Formula & Symmetry & Case & observed & Method & Remark & Result \\
\hline
BiAuS$_{2}$ & R$\bar{3}$m, No. 166 & - & - & r2SCAN+rVV10 & - & bismuth electric field gradient (V$_{zz}$) 4.09 ×10²¹ V/m²; (V$_{xx}$ − V$_{yy}$)/V$_{zz}$ at the Bi site 0.00; Bi quadrupolar coupling magnitude 41.8 MHz; highest ν$_{NQR}$(Bi) 6.96 MHz; sulfur electric field gradient (V$_{zz}$) 4.16 ×10²¹ V/m²; (V$_{xx}$ − V$_{yy}$)/V$_{zz}$ at the S site 0.00 \\
SrPt$_{3}$Ga$_{6}$ & P2$_{1}$/m, No. 11 & - & - & r²SCAN & - & formation energy -0.7 eV/atom \\
crystalline Ti3Al on amorphous Al2O3 & - & - & - & r²SCAN & a learned potential made the glass & work function of the separated electrode 3.959 eV; ideal work of separation with unrelaxed surfaces 3.202 J m⁻² \\
Sc2Pt2Ga3Si & Cm & - & - & r²SCAN & - & plasma frequency 3.57 eV; Fermi velocity v$_{F}$ (rms) 5.61 ×10⁵ m/s; λ × ρ$_{0}$ 23.6 ×10⁻¹⁶ Ω m²; lowest plasma frequency ω$_{p}$ 2.51 eV; ħω_p (max) 4.30 eV; ρλ product along the best axis 16.8 ×10⁻¹⁶ Ω m² \\
tetragonal Pt$_{2}$MnGa & - & double counting: fixed, kelvin: 600 & - & r2SCAN+DMFT at 600 K with a fixed double counting & - & proportion of states on the magnetic ions at the poorer edge of the DMFT band gap, defined as 0 if the gap is absent or set by a broad band 0.00 % \\
Rb$_{2}$HfIBr$_{5}$ & I4mm, No. 107 & - & - & HSE06 & - & theoretical direct band gap 3.70 eV; theoretical band-gap energy (incl. SOC) 3.39 eV; theoretical direct band gap with SOC 3.39 eV \\
Li2Mg3TiO6 & C2/m & - & - & r²SCAN & - & band gap E$_{g}$ neglecting spin-orbit coupling (r2SCAN) 3.51 eV \\
HfCl2IBr & Pc & - & - & r2SCAN+rVV10 & - & orientationally averaged effective hole mass (harmonic average) 1.832 m₀; mixing energy relative to HfCl$_{2}$Br$_{2}$ and HfCl$_{2}$I$_{2}$ in the P2/c structure 4.184 meV atom⁻¹ \\
NaSrFe$_{4}$As$_{4}$ & Cmmm, No. 65 & - & - & r²SCAN & - & cell volume per atom 20 Å³/atom \\
Ta$_{3}$NbMoS$_{10}$ & Cm, No. 8 & P atom occupying a S lattice site (P$_\text{S}$) (site 7 of 10), 1 out of 30 & - & MVS & doubtful: the average over energy may be far from the value at the Fermi level itself, and can even change the other way & density of electronic states g(E) within roughly 0.4 eV on either side of the Fermi level 0.501 states/eV per atom \\
Na$_{2}$Pb$_{3}$PuSe$_{6}$ & C2/m, No. 12 & - & - & r2SCAN+rVV10 & - & E_above_hull 8 meV atom⁻¹; cohesive energy E$_{c}$ 3.72 eV/atom; density 7.04 g/cm3 \\
Rb$_{2}$NbF$_{6}$(0001) & P$\bar{3}$m1, No. 164 & terminated by Rb over 3 F & - & r²SCAN & - & surface energy σ 0.2 J m⁻² \\
Al2Si2O5(OH)4 & Cc & - & density = 2.6 g/cm³ (nacrite) & r2SCAN+rVV10 & - & E_above_hull 10 meV atom⁻¹; cohesive energy E$_{c}$ 5.53 eV/atom; density 2.64 g/cm3 \\
La3BiO7 & Cmcm & - & - & GW (G₀W₀@r2SCAN) & - & theoretical direct band gap 3.36 eV; VBM quasiparticle weight Z 0.75; quasiparticle renormalization factor Z at the CBM 0.79; theoretical band-gap energy (incl. SOC) 3.09 eV; theoretical direct band gap with SOC 3.37 eV \\
Y$_{2}$MgVO$_{6}$ & R$\bar{3}$, No. 148 & - & - & r2SCAN+U & - & electron effective mass for density of states calculations 7.8 m₀; N$_{c}$ at 300 K 5.5e+20 cm⁻³; separation between the lowest conduction band and the next one of the same spin 0.00 eV; separation between the spin-up and spin-down conduction band minima 0.72 eV; hole effective mass 8.8 m₀; m$_{dh}$* 12 m₀ \\
Ru2AgCu3 & Amm2 & (010) surface, 5.0 Å film & - & HISS & doubtful: it includes the strain energy of another functional's geometry & surface energy σ 1.4 J m⁻² \\
Ta$_{2}$Co$_{2}$AlSb(110) & I$\bar{4}$2d, No. 122 & terminated by Ta$_{2}$Co$_{2}$AlSb over Ta$_{2}$Co$_{2}$AlSb, from the bulk band edges & - & r²SCAN & - & conduction band minimum below the vacuum level 3.6 eV \\
SrYAl$_{3}$O$_{7}$ & Cmm2, No. 35 & - & - & r²SCAN & - & Frohlich constant for electrons 2.52; electron-polaron binding energy E$_{b}$ 153 meV; polaron-renormalized electron effective mass 0.79 m₀; Fröhlich polaron coupling constant for holes 9.20; effective LO phonon energy ħω_LO 59 meV \\
CsInAl$_{2}$Cl$_{8}$ & R$\bar{3}$, No. 148 & - & - & HSE06 & - & theoretical direct band gap 5.09 eV; theoretical band-gap energy (incl. SOC) 5.03 eV \\
Sr$_{3}$B$_{2}$S$_{6}$ & C2/c, No. 15 & native B interstitial (B$_\text{i}$) & - & r2SCAN with HSE06 band edges & - & (+3/+2) CTL below the CBM 2.91 eV; (0/-1) CTL below the CBM 1.89 eV; (-1/-2) CTL below the CBM 0.23 eV \\
Gd$_{3}$Y$_{13}$O$_{24}$ & P1, No. 1 & - & - & r²SCAN & - & modulus of elasticity in shear 65 GPa; elastic modulus (E) 169 GPa \\
Ca$_{2}$Cu & C2/m, No. 12 & - & - & r²SCAN & - & N(E$_{F}$) 0.75 per eV per atom \\
Tl2Ba2GeSe5 & P-1 & - & - & r2SCAN+rVV10 & - & cell volume per atom 31 Å³/atom \\
BeCu$_{2}$SiTe$_{4}$ & I$\bar{4}$2m, No. 121 & - & - & PET-OMAD-S (machine-learned potential) & - & formation energy -0.1 eV/atom \\
Ca$_{3}$BeN$_{2}$O & P4/mmm, No. 123 & - & - & MACE-MPA-0 (machine-learned potential) & - & cell volume per atom 15 Å³/atom \\
Na$_{3}$PaPu$_{3}$Se$_{8}$ & R$\bar{3}$m, No. 166 & - & - & r2SCAN+rVV10 shifted to the HSE06 gap & - & ordinary-ray index of refraction at a wavelength of 589 nm 2.09; refractive index along the c axis at 589 nm 2.31 \\
Sc2MnRh5B2 & P4/mbm & (110) surface, ending in half a plane of Mn over ScRh2 & - & r²SCAN & - & Δz of surface Mn (positive away from the slab center) -0.01 Å \\
AlB$_{2}$N$_{3}$ & C2/m, No. 12 & - & - & vdW-DF & doubtful & orientationally averaged effective hole mass (harmonic average) 1.144 m₀ \\
Sc$_{4}$NiRh$_{2}$Au & R$\bar{3}$m, No. 166 & - & - & r²SCAN & - & interband imaginary permittivity ε″ at 0.5 eV 45; interband imaginary permittivity ε″ at 0.75 eV 21; interband imaginary permittivity ε″ at 1 eV 9.1; interband imaginary permittivity ε″ at 1.25 eV 6.6; interband imaginary permittivity ε″ at 1.5 eV 7.5; interband imaginary permittivity ε″ at 2 eV 7.3 \\
Ba2Cu2US5 & C2/m, No. 12 & - & - & r²SCAN & - & E_above_hull 0.0 meV atom⁻¹; cohesive energy E$_{c}$ 4.92 eV/atom; density 5.66 g/cm3 \\
glassy Zr$_{0.57}$Mg$_{0.43}$O$_{1.57}$ & - & - & - & r2SCAN+rVV10 & a learned potential made the glass & constant-volume specific heat (harmonic approximation, 500 K) 0.654 J g⁻¹ K⁻¹; constant-volume specific heat (harmonic approximation, 600 K) 0.676 J g⁻¹ K⁻¹ \\
Sn2SSeTe2 & P3m1 & - & - & optB86b-vdW & - & formation energy -0.2 eV/atom \\